Computed values

BaIrO<sub>3</sub> (barium iridium oxide) (C2/c)
functional: r2SCAN
volume of the conventional unit cell (Z = 12): 822.0 Å³
volume per atom: 13.70 Å³